First-principles data

- BiAlO2S [P4mm, tetragonal]: SevenNet-l3i5 (machine-learned potential) lowest optical phonon at the zone centre (negative if imaginary) 125.3 cm⁻¹
- Mo4TaN4 [I4/m, tetragonal]: PBEsol lowest optical phonon at the zone centre (negative if imaginary) -133.0 cm⁻¹
- Hg7S5Te2 [R3m]: Stillinger-Weber (force field) lowest optical phonon at the zone centre (negative if imaginary) 19.61 cm⁻¹
- Ag2LiGaF6 [Fm-3m, cubic]: r²SCAN lowest optical phonon at the zone centre (negative if imaginary) -98.93 cm⁻¹, mean electronic relative permittivity 2.704, long-wavelength refractive index (mean over directions) 1.644, birefringence (extraordinary less ordinary index) 0.000
- Sc3As2S [P-3m1], +3.6% biaxial strain in the (0001) plane, other dimensions held: LDA lowest optical phonon at the zone centre (negative if imaginary) 111.2 cm⁻¹
- NiHfN2 [I41/amd, tetragonal]: PET-OMat-S (machine-learned potential) (remark: not the ground state) lowest optical phonon at the zone centre (negative if imaginary) 101.7 cm⁻¹
- NiAg2In [I4/mmm], on the lattice of AuAg2In: PBEsol lowest optical phonon at the zone centre (negative if imaginary) 70.46 cm⁻¹
- ordered BeSn0.5Si0.5As2 [I-4, tetragonal], (110) biaxial strain, ε = -1.6%: r²SCAN lowest optical phonon at the zone centre (negative if imaginary) 98.71 cm⁻¹
- CdPbSeTe [P3m1, trigonal]: r²SCAN+D3(BJ) lowest optical phonon at the zone centre (negative if imaginary) 13.35 cm⁻¹
- Ti3Mo2 [R-3m], +1% biaxial strain in the (0001) plane: PBEsol lowest optical phonon at the zone centre (negative if imaginary) 153.4 cm⁻¹
- AlSb (aluminum antimonide) [P42/mnm, tetragonal], in the GaSb lattice: HISS lowest optical phonon at the zone centre (negative if imaginary) 15.03 cm⁻¹
- AgTlGeF6 [P312, trigonal]: SevenNet-l3i5 (machine-learned potential) lowest optical phonon at the zone centre (negative if imaginary) 20.58 cm⁻¹
- VPd2 [Immm], -2.4% uniaxial strain along [001]: r²SCAN lowest optical phonon at the zone centre (negative if imaginary) 136.1 cm⁻¹
- NbRhCu4 [F-43m, cubic]: PET-MAD-S 1.6 (machine-learned potential) lowest optical phonon at the zone centre (negative if imaginary) 110.9 cm⁻¹
- Sr4Cd4SiGe3 [I4mm]: SevenNet-0 (machine-learned potential) lowest optical phonon at the zone centre (negative if imaginary) 42.11 cm⁻¹
- LaCoGe3 [I4mm, tetragonal]: PET-OMAD-S (machine-learned potential) lowest optical phonon at the zone centre (negative if imaginary) 100.9 cm⁻¹